First-principles data

We ran r²SCAN on lanarkite (Pb2O(SO4)) and found that its largest ω_LO among the polar modes is 1167 cm^-1. When tetracalcium phosphate (Ca4O(PO4)2) is calculated with r²SCAN, the largest ω_LO among the polar modes is 1138 cm^-1. We ran r²SCAN on Zr2(AsO4)2(SO4) [Cc] and found that its largest ω_LO among the polar modes is 1216 cm^-1. We ran r2SCAN and r2SCAN+rVV10 on Ba2MgZrS5 [Cmc2_1] and found that its largest ω_LO among the polar modes is 428 cm^-1. When Ba4OI6 [P6_3mc] is calculated with r2SCAN and r2SCAN+rVV10, the largest ω_LO among the polar modes is 318 cm^-1. When Li2O2 [Pnma] is calculated with r²SCAN, the largest ω_LO among the polar modes is 873 cm^-1. We ran r²SCAN on SrSeO3 [P2_1/c] and found that its largest ω_LO among the polar modes is 857 cm^-1. When Bi12SiO20 [I23] is calculated with r²SCAN, the largest ω_LO among the polar modes is 881 cm^-1. We ran r²SCAN on TlPO3 [P2_1/c] and found that its largest ω_LO among the polar modes is 1296 cm^-1. We ran r²SCAN on Sr4Zr3TiO12 [P-1] and found that its largest ω_LO among the polar modes is 732 cm^-1. We ran r²SCAN on SrAlGeH [P3m1] and found that its largest ω_LO among the polar modes is 1375 cm^-1. We ran r2SCAN and r2SCAN+rVV10 on CsAgCl2 [P4/nmm] and found that its largest ω_LO among the polar modes is 242 cm^-1. We ran r2SCAN and r2SCAN+rVV10 on Ba2AlGeP [P21/m] and found that its largest ω_LO among the polar modes is 463 cm^-1. When Hf3Pd4Sb4 [I-42m] is calculated with r²SCAN, the largest ω_LO among the polar modes is 205 cm^-1. When LiLa(CO3)2 [C2/c] is calculated with r²SCAN, the largest ω_LO among the polar modes is 1636 cm^-1. We ran r2SCAN and r2SCAN+rVV10 on InSb3S6 [P2_1/m] and found that its largest ω_LO among the polar modes is 340 cm^-1. We ran r2SCAN+U and HSE06 on AgMnF6 [P-1] and found that its largest ω_LO among the polar modes is 730 cm^-1. When RhAsS [Pca2_1] is calculated with r²SCAN, the largest ω_LO among the polar modes is 386 cm^-1. We ran PBEsol+U on Li8IrO6 [R-3] and found that its largest ω_LO among the polar modes is 734 cm^-1. When Mg2Ni3O8 [C2/m] is calculated with r2SCAN+U, the largest ω_LO among the polar modes is 727 cm^-1.